Simulation summary

Cu7Mn11O24 in P1 by r2SCAN+U => g(EF) 0.059 per eV per atom
trigonal Hf3IrCu2 in P-3m1, #164 by r2SCAN meta-GGA => g(EF) 0.72 per eV per atom
orthorhombic niobium subcarbide in Pbcn, #60 by r2SCAN meta-GGA => g(EF) 0.38 per eV per atom
monoclinic Mg4Co2In5 in P2/m, #10 by r2SCAN meta-GGA => g(EF) 0.41 per eV per atom
orthorhombic CaCu4Ga in Cmmm, #65 by r2SCAN meta-GGA => g(EF) 0.41 per eV per atom
hexagonal Sc3Rh2In3 in P-62m, #189 by r2SCAN meta-GGA => g(EF) 0.56 per eV per atom
tetragonal BaZn11 in I41/amd, #141 by r2SCAN meta-GGA => g(EF) 0.18 per eV per atom
hexagonal CrCoIr6 in P-6m2, #187 by r2SCAN meta-GGA => g(EF) 0.75 per eV per atom
tetragonal VSn2 in I4/mcm, #140 by r2SCAN meta-GGA => g(EF) 0.32 per eV per atom
Ba4Se in Pm-3m by r2SCAN+rVV10 => g(EF) 1.07 per eV per atom
La2MnAl3 in P63/mmc by r2SCAN meta-GGA => g(EF) 0.48 per eV per atom
monoclinic Ca3Al2Si4 in C2/m, #12 by r2SCAN meta-GGA => g(EF) 0.061 per eV per atom
orthorhombic RuIr3Ga4 in Pmmm, #47 by r2SCAN meta-GGA => g(EF) 0.18 per eV per atom
monoclinic Y3Ag2In4 in C2/m, #12 by r2SCAN meta-GGA => g(EF) 0.50 per eV per atom
trigonal Ag2(PF6)F2 in P-3m1, #164 by r2SCAN meta-GGA => g(EF) 0.081 per eV per atom
orthorhombic Ni2GaSi3 in C2221, #20 by r2SCAN meta-GGA => g(EF) 0.15 per eV per atom
hexagonal Er2Co12P7 in P-6, #174 by r2SCAN meta-GGA => g(EF) 0.39 per eV per atom
monoclinic La3AuGa3 in C2/m, #12 by r2SCAN meta-GGA => g(EF) 0.56 per eV per atom
La3Mg7In4 in C2/m by r2SCAN meta-GGA => g(EF) 0.36 per eV per atom
hexagonal Ni2In in P63/mmc, #194 by r2SCAN meta-GGA => g(EF) 0.49 per eV per atom
C15 LaPt2 in Fd-3m by r2SCAN meta-GGA => g(EF) 0.30 per eV per atom
tetragonal BaGaBi2 in P4/mmm, #123 by r2SCAN+rVV10 => g(EF) 0.40 per eV per atom
orthorhombic Hf3ZrBi4 in Pmmn, #59 by r2SCAN+rVV10 => g(EF) 0.58 per eV per atom
β-molybdenum digermanide by r2SCAN meta-GGA => g(EF) 0.12 per eV per atom
orthorhombic Sr6PS4 in Cmcm, #63 by r2SCAN+rVV10 => g(EF) 0.026 per eV per atom
tetragonal La2Ir3PtSn4 in P-4m2, #115 by r2SCAN meta-GGA => g(EF) 0.55 per eV per atom
monoclinic HfZrTiNi3PdAs4 in Pm, #6 by r2SCAN meta-GGA => g(EF) 0.13 per eV per atom
rhombohedral Mg2Ir3Ga2 in R-3m, #166 by r2SCAN meta-GGA => g(EF) 0.42 per eV per atom
cubic plutonium monoarsenide in Fm-3m, #225 by r2SCAN+rVV10 => g(EF) 0.19 per eV per atom
tetragonal Sr3Fe2TiO9 in P4/mmm, #123 by r2SCAN+U => g(EF) 0.070 per eV per atom
tetragonal Ni3CuGa2 in P4/mmm, #123 by r2SCAN meta-GGA => g(EF) 0.47 per eV per atom
tetragonal TaNi3Pt4 in I4/mmm, #139 by r2SCAN meta-GGA => g(EF) 0.67 per eV per atom